Computed values

tetragonal MnAl2Te4 [I-42m, #121] / GGA-PBE / volume of the unit cell (14 atoms): 447.3 Å³
tetragonal Zr5Au3 [P4/mmm, #123] / rev-vdW-DF2 / volume of the unit cell: 164.4 Å³ / number of atoms in the cell: 8 / volume per atom: 20.55 Å³